NaLi₃B₄C₄ (No. 187) by LAK -> unit cell volume (12 atoms) 99.27 Å³, volume per atom 8.272 Å³
Rb₄Hf₅O₁₂ (No. 164) by HSEsol -> cell volume (21 atoms) 301.3 Å³
HfFeIrZn (No. 216) by r2SCAN+rVV10 -> volume of the unit cell 238.4 Å³, number of atoms in the cell 16, volume per atom 14.90 Å³
Li₃NbSe₂Te₂ (No. 35) by DFT-HSE06 -> cell volume (16 atoms) 538.3 Å³
ScMoO5 (C2/c) by r2SCAN+U -> volume of the unit cell 452.5 Å³, number of formula units Z 4
Y₁₁AlW₁₂O₄₈ (No. 8) by r2SCAN+U -> unit-cell volume 1863 Å³, number of atoms in the cell 144
TaNb₂Te₅ (No. 12) by rev-vdW-DF2 -> unit cell volume (Z = 4) 840.6 Å³
ScCuV2O7 (C2) by DFT-r2SCAN -> unit cell volume (Z = 2) 278.7 Å³
Sr2PtAl (R3m) by DFT-r2SCAN -> unit cell volume (hexagonal axes) 408.9 Å³, number of atoms in the cell 12
HfNbV₄ (No. 216) by DFT-PBEsol -> unit cell volume 363.8 Å³, number of formula units Z 4
CH4N2Se (Pmc21) by rVV10 -> unit cell volume (Z = 4) 372.9 Å³
Li₂AgGa₃O₆ (No. 12) by DFT-PBEsol -> cell volume V (Z = 2) 270.8 Å³, volume per atom 11.28 Å³
ruthenium aluminide (No. 156) by DFT-r2SCAN -> cell volume V (4 atoms) 56.96 Å³
ZrNi₄In (No. 216) by SevenNet-l3i5 (machine-learned potential) -> unit cell volume 329.0 Å³, number of formula units Z 4
Al₇GaP₂As₆ (No. 25) by DFT-r2SCAN -> conventional cell volume 355.6 Å³, number of formula units Z 1, volume per atom 22.22 Å³
MnAlNbO₅ (No. 2) by r2SCAN+U -> cell volume V (Z = 2) 201.1 Å³